Simulation summary

Task: estimate the r2SCAN meta-GGA result for MoSn$_2$ in P6$_2$22.
Answer: unit cell volume (Z = 6) 374.8 Å³

Task: estimate the PET-MAD-S 1.6 (machine-learned potential) result for Mg$_2$Cd$_2$Te$_3$Se in C2.
Answer: unit cell volume 521.0 Å³ and number of formula units Z 2